Compound & Space group & Method & Result \\
\hline
Ti$_2$Cu$_2$SiP & Pmc2$_1$ & r2SCAN & cell volume 159.7 Å³; number of atoms in the cell 12 \\
Al$_4$NP$_3$ & P3m1 & LDA & cell volume (Z = 1) 139.3 Å³ \\
PtCuBe$_2$ intermetallic & P4/mmm & r2SCAN & cell volume (4 atoms) 42.40 Å³ \\
calcium zinc oxide Ca$_3$ZnO & Pm$\bar{3}$m & r2SCAN-L & cell volume (5 atoms) 109.9 Å³ \\
In$_2$BPSb$_2$ & I$\bar{4}$m2 & PBE & cell volume 318.3 Å³; number of atoms in the cell 12 \\
rhenium silicide Re$_2$Si & I4/mmm & PBEsol & cell volume (Z = 2) 80.63 Å³ \\
scandium lead boride Sc$_3$PbB & Pm$\bar{3}$m & r2SCAN & cell volume 102.3 Å³; number of atoms in the cell 5 \\
AlB2-type niobium diboride & P6/mmm & r2SCAN+D3(BJ) & cell volume (Z = 1) 27.35 Å³; volume per atom 9.115 Å³ \\
Ta6W5Ru & Immm & PBEsol & cell volume 391.9 Å³; number of formula units Z 2 \\
SnGeSi$_2$O$_8$ & Pm & rigid-ion Morse (force field) & cell volume 113.5 Å³; number of formula units Z 1 \\
indium gallium aluminum antimonide InGa$_2$AlSb$_4$ & C2/m & vdW-DF-C09 & cell volume (16 atoms) 402.8 Å³ \\
HfTiO$_4$ (hafnium titanate) & P2$_1$2$_1$2 & r2SCAN & cell volume 134.8 Å³; number of atoms in the cell 12 \\
GeTaWS$_7$ & P1 & r2SCAN+rVV10 & cell volume (40 atoms) 883.6 Å³; volume per atom 22.09 Å³ \\
Mg4ZnS4Se & Cm & r2SCAN & cell volume 452.6 Å³; number of atoms in the cell 20 \\
Ba$_2$Sc$_2$P$_2$O & I4/mmm & r2SCAN-L & cell volume 382.5 Å³; number of formula units Z 2; volume per atom 27.32 Å³ \\
Au$_9$Zn$_2$Cu intermetallic & Cmmm & r2SCAN & cell volume (24 atoms) 393.8 Å³ \\
KMn$_3$ intermetallic & P6$_3$/mmc & r2SCAN & cell volume 229.6 Å³; number of atoms in the cell 8 \\
Ra$_2$HgSn intermetallic & Fm$\bar{3}$m & r2SCAN & cell volume (16 atoms) 653.3 Å³ \\
Cu$_2$GeSe$_3$ (copper germanium selenide) & Cmc2$_1$ & HSE06 & cell volume 525.5 Å³; number of atoms in the cell 24 \\
Ti$_4$Mo intermetallic & I4/m & r2SCAN+D3(BJ)-ATM & cell volume (Z = 2) 166.0 Å³ \\
manganese cobalt copper nitride MnCo$_2$CuN & P4/mmm & optPBE-vdW & cell volume (5 atoms) 53.92 Å³ \\
indium aluminum phosphide InAl$_2$P$_3$ & P3m1 & PET-OMAD-S (machine-learned potential) & cell volume (6 atoms) 132.1 Å³ \\
copper gallium germanide Cu$_3$Ga$_4$Ge & I4/mcm & r2SCAN & cell volume 486.7 Å³; number of atoms in the cell 32 \\
BaScO$_2$F & P4/mmm & r2SCAN+rVV10 & cell volume 71.81 Å³; number of atoms in the cell 5 \\